Calculated properties

AgIr3O9 in P21/m; r2SCAN; g(EF) 0.56 per eV per atom
As3Sc10Si3 in P-62m; r2SCAN; g(EF) 0.63 per eV per atom
ScPt2Al in Pmmm; r2SCAN; g(EF) 0.33 per eV per atom
Sr2Ir4AlSi3 in P-4m2; r2SCAN; g(EF) 0.37 per eV per atom
As2Sc6Se3Te in C2/m; r2SCAN; g(EF) 0.42 per eV per atom
Cu4MgPd in F-43m; r2SCAN; g(EF) 0.33 per eV per atom
La2RhSi3 in Fmmm; r2SCAN; g(EF) 0.25 per eV per atom
In2Ni9Tb in P4/mbm; r2SCAN; g(EF) 0.77 per eV per atom
CrPd5Se in P4/mmm; r2SCAN; g(EF) 0.81 per eV per atom
Tl-1201 (Ba2CuO5Tl); r2SCAN; g(EF) 0.38 per eV per atom
NiAs-type chromium monoantimonide; r2SCAN; g(EF) 0.41 per eV per atom
Ca2GePt4Zn3 in P-4m2; r2SCAN; g(EF) 0.34 per eV per atom